DFT results

Tl3SbTeS2 (Cm); HSE06; computed band-gap energy 1.06 eV
PdGa2 (I4/mcm); HSE12s; computed band-gap energy 0.00 eV
PbIn4S7 (Pmn2_1); r2SCAN+rVV10; computed band-gap energy 2.41 eV
La6PdSe5 (C2/m); HSE06; computed band-gap energy 0.00 eV
Rb2Ba2IrO6 (C2/m); HSE06; computed band-gap energy 2.23 eV
PtAu5(010) slab (Cmmm), 17.9 Å thick film; r2SCAN+SOC; computed band-gap energy 0.00 eV
MoRuB4 (Pmma); HSE06; computed band-gap energy 0.00 eV
Mg4B6O12Te (I-43m); HSE06; computed band-gap energy 6.42 eV
C9H10ClNO3 (Cc); HSE06; computed band-gap energy 5.00 eV
Pb3SnSe3Te(110) slab (P4mm), 6.3 Å thick film; PBEsol; computed band-gap energy 0.58 eV
aleksite (PbBi2Te2S2) (R-3m); HSE06+D3; computed band-gap energy 0.55 eV
La3Ag4In4 (Immm); r2SCAN; computed band-gap energy 0.00 eV